La3MnCo8 in R3m | r²SCAN | per-atom electron population of the occupied La(5d) states: 2.8 | occupied La 5d band centre relative to EF: -2.64 eV | per-atom electron population of the occupied La(4f) states: 0.3 | occupied La 4f band centre relative to EF: -1.74 eV | per-atom electron population of the occupied Mn(3d) states: 5.5 | occupied Mn 3d band centre relative to EF: -3.05 eV
orthorhombic WFe14Si in Cmmm | r2SCAN + spin-orbit coupling | net spin magnetization: 2.10 T
orthorhombic Zr11Sn2Te3 in F222 | r2SCAN+rVV10 | density: 7.54 g/cm3 | formation energy with respect to competing phases: 68 meV atom⁻¹ | atomization energy per atom: 5.58 eV/atom | DOS at EF: 0.87 per eV per atom
Cs2KTl3Br6 in C2/m | r2SCAN+rVV10 | formation energy: -1.5 eV/atom
orthorhombic Ca2Mn4PbGe3 in Amm2, on the lattice of Ba2Mn4PbGe3 | GGA-PBEsol | lowest optical-branch frequency at the BZ center (negative for an imaginary mode): 54.54 1/cm
tetragonal ordered BaGa0.5Al3.5 in P-4m2 | OFR2 | average volume per atom: 23 Å3/atom
tetragonal Rb2MgSnSe4 in I-4 | GGA-PBEsol | average volume per atom: 33 Å3/atom
hexagonal TaRh3 (0001) in P6_3/mmc, 6.6 Å film | HISS | DOS near EF (about ±0.2 eV): 0.633 states/eV per atom